Calculated properties

[r2SCAN] KBa3Ir6O19 (space group R3): bulk modulus K = 117 GPa
[LDA] ZrOs2Sn (space group Fm-3m): bulk modulus K = 247 GPa